Computed values

NaI (100) (Fm-3m)/Bi4Si3O12 (100) (I-43d) by r2SCAN+rVV10 -> minimum interfacial distance 2.20 angstrom